Computed values

Within PBEsol, Cu12Ni2SiTe12 (P1) is found to have a density ρ of 7.09 g/cm3, a formation energy with respect to competing phases of 125 meV/atom and a D(EF) of 0.53 per eV per atom. amorphous (TiO₂)₀.₇₃(HfO₂)₀.₂₇ was studied in r²SCAN+rVV10 (remark: a learned potential made the glass), where its density ρ equals 5.503 g/cm3, its Young's modulus of elasticity equals 125.708 GPa, its mean cationic coordination number ⟨CN⟩ equals 5.884, its average bond length equals 1.991 angstrom and its per-atom formation energy equals -3.415 eV per atom. VWO4 (I41md) was studied in r²SCAN+U, where its density ρ equals 7.57 g/cm3. Within r2SCAN, Ag2 Ga1 In1 Se4 (I4̄2m) is found to have a density ρ of 5.634 g/cm3, a ⟨dNN⟩ of 2.509 angstrom, a cell parameter a of 5.789 angstrom, a c of 12.60 angstrom and an average nearest-neighbor distance at the 4-coordinate Ag site of 2.643 angstrom.